DFT results

| Compound | Space group | Method | Result |
|---|---|---|---|
| LaY4Al5 | P4/mmm | PET-OMat-S (machine-learned potential) | volume of the unit cell (10 atoms) 241.2 Å³ |
| Ba2SrScO6 | Fm-3m, No. 225 | SevenNet-l3i5 (machine-learned potential) | volume of the unit cell 703.7 Å³; number of formula units Z 4 |
| CaMg2Ga2 | I4/mmm, No. 139 | LDA | volume of the unit cell (Z = 2) 212.6 Å³; volume per atom 21.26 Å³ |
| Tl2ZnSiSe4 | I-42m, No. 121 | HSEsol | volume of the unit cell 401.4 Å³; number of formula units Z 2 |